First-principles data

| compound | symmetry | case | theory | remark | result | experiment |
|---|---|---|---|---|---|---|
| triclinic AuSeO3 | P-1 | T = 300 K | r2SCAN+rVV10 | - | median speed (heat carriers along the worst direction) 0.86 km/s; median lifetime (heat carriers along the worst direction) 8.7 ps | - |
| rhombohedral AuBiS2 | R-3m | - | r²SCAN | - | hole mass (harmonic mean over directions) 0.591 m_e | - |
| monoclinic Cu2ZnSnTe3Se | Cm | - | HSE06+SOC | - | undoped conductivity over relaxation time (best conducting, 300 K) 0.0059 ×10¹⁸ per Ω m s; undoped conductivity over relaxation time (best conducting, 600 K) 0.24 ×10¹⁸ per Ω m s; undoped conductivity over relaxation time (best conducting, 900 K) 1.1 ×10¹⁸ per Ω m s; undoped conductivity over relaxation time (second, 300 K) 0.0039 ×10¹⁸ per Ω m s; undoped conductivity over relaxation time (second, 600 K) 0.16 ×10¹⁸ per Ω m s; undoped conductivity over relaxation time (second, 900 K) 0.70 ×10¹⁸ per Ω m s | - |
| tetragonal Y3ScAg4 | P4/mmm | - | r²SCAN | - | interband ε2 (0.5 eV) 69; interband ε2 (0.75 eV) 52; interband ε2 (1 eV) 18; interband ε2 (1.25 eV) 8.8; interband ε2 (1.5 eV) 7.2; interband ε2 (2 eV) 6.0 | - |
| triclinic C28H34 | P-1 | - | r2SCAN+rVV10 | - | elastic constant (C45) 5.7 GPa; elastic constant (C46) 5.5 GPa; elastic constant (C56) 3.3 GPa | - |
| germanium(110)/copper(I) bromide (110) stack | - | - | r2SCAN+rVV10 with dielectric-dependent hybrid r2SCAN band edges | not checked against measurements | valence offset (film less substrate) 1.43 eV; conduction offset (film less substrate) -0.64 eV | the interface of Ge with CuBr: valence band offset 0.7 eV (Ge's edge is the higher, photoemission), conduction band offset 1.6 eV (CuBr's edge is the higher, photoemission) |
| iridium monosilicide (101) deposited on ruthenium aluminide (100) | - | - | r2SCAN+rVV10 | - | work of separation 5.23 J/m²; shortest distance across 2.24 Å; contact potential 0.73 eV | - |
| cubic Ni21SnB20 | Pm-3m | - | r²SCAN | - | field gradient Vzz (Sn) 0.00 ×10²¹ V/m² | - |